Computed values

W3MoSe8 (P-6m2) by r2SCAN+rVV10 -> VB1–VB2 splitting 0.06 eV
tetragonal Pd<sub>2</sub>Pt<sub>6</sub>Al (P4<sub>2</sub>/mnm) by DFT-r2SCAN -> mean atomic volume 14.9 Å3/atom
monoclinic ZrO<sub>2</sub>, F-on-O substitution (FO), 4e (0.43, 0.17, 0.66) by r2SCAN with HSE06 band edges (remark: further charges may be stable) -> ε(+1/0) − E<sub>v</sub> 4.80 eV, E<sub>c</sub> − ε(+1/0) 0.41 eV
rhombohedral BaAlF<sub>6</sub> (R-3m) by DFT-r2SCAN -> Ba-projected ⟨ω<sub>ph</sub>⟩ 84 1/cm, Al-projected ⟨ω<sub>ph</sub>⟩ 356 1/cm, F-projected ⟨ω<sub>ph</sub>⟩ 264 1/cm
monoclinic Mn<sub>3</sub>HgTe<sub>4</sub> (Pm) by SevenNet-l3i5 (machine-learned potential) (remark: not the ground state; without LO-TO splitting) -> highest Γ-point phonon frequency 168 1/cm
tetragonal VCr<sub>3</sub>Rh<sub>12</sub> (P4/mmm) by DFT-r2SCAN -> elastic tensor component C<sub>11</sub> 380 GPa, elastic tensor component C<sub>12</sub> 171 GPa, elastic tensor component C<sub>13</sub> 170 GPa, elastic tensor component C<sub>33</sub> 380 GPa, elastic tensor component C<sub>44</sub> 186 GPa, elastic tensor component C<sub>66</sub> 190 GPa
KY3ThCoNi2C9 (Pmn21) by DFT-r2SCAN -> formation energy -0.30 eV/atom
LaAu2(SO4)4 (C2/m) by DFT-r2SCAN -> elastic tensor component C<sub>11</sub> 61.9 GPa, elastic tensor component C<sub>12</sub> 24.2 GPa, elastic tensor component C<sub>13</sub> 13.7 GPa, elastic tensor component C<sub>22</sub> 124 GPa, elastic tensor component C<sub>23</sub> 39.8 GPa, elastic tensor component C<sub>33</sub> 68.4 GPa
Ba7Ge6 (Pnma) by DFT-r2SCAN -> formation energy -0.69 eV/atom
orthorhombic MnPt<sub>2</sub>Zn<sub>8</sub> (Immm) by DFT-r2SCAN -> ρλ along the worst axis 29.4 ×10⁻¹⁶ Ω m²
monoclinic ZrVO<sub>4</sub>F (C2/m), absolute temperature 300 K by DFT-r2SCAN -> κ<sub>lat</sub> 2.8 W m-1 K-1, κ<sub>L</sub> (isotopically pure) 2.8 W m-1 K-1, polycrystalline lattice thermal conductivity (100 nm grain size) 2.5 W m-1 K-1, lattice thermal diffusivity 1.2 mm²/s, ρc_v 2.31 MJ/(m³ K), heat-capacity-weighted anharmonic phonon linewidth as a percentage of frequency 4.9
orthorhombic SrMg<sub>6</sub>Cu<sub>6</sub> (Immm) by DFT-r2SCAN -> spectral width of the indefinite-permittivity range 0.00 eV, ⟨ε<sub>2</sub>^inter⟩ (800–2500 nm) 51
monoclinic Bi<sub>2</sub>BeTa<sub>2</sub>O<sub>9</sub>(0 0 1) surface (Cc) by DFT-r2SCAN -> surface energy γ 1.07 J/m²
triclinic BaP<sub>15</sub> (P-1) by r2SCAN+rVV10 -> ⟨q<sub>Bader</sub>⟩(Ba) 1.42 e, ⟨q<sub>Bader</sub>⟩(P) -0.09 e
monoclinic SnCl<sub>2</sub> (P2<sub>1</sub>/m) by DFT-r2SCAN -> static dielectric constant ε<sub>0</sub> 30.1
triclinic Rb<sub>2</sub>Li<sub>2</sub>SiO<sub>4</sub> (P-1), Si vacancy (VSi), at the chemical potential limit most favorable to the defect by r2SCAN with HSE06 band edges (remark: further charges may be stable) -> formation energy (charge -4, Fermi level at VBM) 18.22 eV
monoclinic Ba<sub>6</sub>OSe<sub>3</sub>S<sub>2</sub> (C2/m), holes by HSE06 + SOC -> Seebeck coefficient α for a doping density of 1e+18/cm³ at 300 K 492 uV/K, Seebeck coefficient α for a doping density of 1e+19/cm³ at 300 K 301 uV/K, Seebeck coefficient α for a doping density of 1e+20/cm³ at 300 K 150 uV/K, Seebeck coefficient α for a doping density of 1e+21/cm³ at 300 K 72 uV/K
cubic TaMnIrAl (F-43m) by DFT-r2SCAN -> bulk elastic modulus 253 GPa
trigonal Sr<sub>2</sub>TeI<sub>2</sub> (P-3m1) by DD-r2SCANH -> calculated widest band gap in the vicinity of the Fermi level 4.546 eV, calculated highest occupied to lowest unoccupied eigenvalue gap 4.546 eV
SrLaAsS (R3m) by r2SCAN and r2SCAN+rVV10 (remark: signs depend on the cell's orientation) -> Pockels tensor component r<sub>33</sub> -3.84 pm/V, Pockels tensor component r<sub>13</sub> -2.34 pm/V, Pockels tensor component r<sub>22</sub> -0.87 pm/V, Pockels tensor component r<sub>51</sub> -0.83 pm/V
orthorhombic Cu<sub>2</sub>SnSSe<sub>2</sub> (Cmc2<sub>1</sub>) by optB88-vdW -> mean atomic volume 23.6 Å3/atom
tetragonal CrPd<sub>12</sub>Ga<sub>3</sub> (P4/mmm) by DFT-r2SCAN -> DOS at the Fermi level 0.79 per eV per atom
trigonal CsScGeBr<sub>6</sub> (P312), shear strain of +4.5% between the [11-20] and [0001] directions by DFT-r2SCAN -> min. optical phonon freq. at Γ (imag. as negative) 20.62 1/cm, direction-averaged optical dielectric constant 3.358, n<sub>avg</sub> (long-wavelength limit, mean over directions) 1.833
NaSc2NbO6 (R3) by DFT-HSE06 -> conduction-band effective mass 2.41 m_e